According to DFT-r2SCAN, tetragonal Mo2IrB2 in P4/mbm, #127 has a field gradient Vzz (Mo) of 5.72 ×10²¹ V/m², a field gradient's asymmetry (Mo) of 0.27, a quadrupole coupling size (Mo) of 3.04 MHz, a highest NQR line (Mo) of 0.901 MHz and a field gradient's asymmetry (B) of 0.84. At the DFT-r2SCAN level, tetragonal ScPd2Si2 in I4/mmm, #139 shows an elastic constant (C11) of 190 GPa, an elastic constant (C12) of 99.2 GPa, an elastic constant (C13) of 135 GPa, an elastic constant (C33) of 240 GPa, an elastic constant (C44) of 55.2 GPa and an elastic constant (C66) of 42.0 GPa. At the r²SCAN+rVV10 level, the Cu(001)/GaPO4(01−12) interface (remark: this method failed a lab check: a work of adhesion's change between two substrates) shows a work of separation of 0.89 J/m², a work of adhesion (at most twice the metal's surface energy) of 0.89 J/m² and a contact angle of 124 degrees. According to PBEsol+U, monoclinic CuRuTeO6 in C2/c, #15 has a highest polar longitudinal frequency of 684 cm-1. According to r²SCAN+rVV10, orthorhombic NiVTe2 in Cmce, #64 has a largest spin moment within a sphere of 1.71 μB and a best other order less best altermagnet of -83 meV per magnetic atom. At the r²SCAN+rVV10 level, triclinic C13H18N2O2S in P-1, #2 shows an energy above hull of 195 meV/atom, a cohesive energy of 4.61 eV/atom and a density of 1.43 g/cm³. According to r²SCAN+U, trigonal NiMnSbO6 in P-31c, #163 has a bulk modulus of 160 GPa. At the r²SCAN+U+rVV10 level, InCrVCl6 in P312 shows a mean Bader charge (In) of 0.87 e, a mean Bader charge (Cr) of 1.64 e, a mean Bader charge (V) of 1.47 e and a mean Bader charge (Cl) of -0.66 e.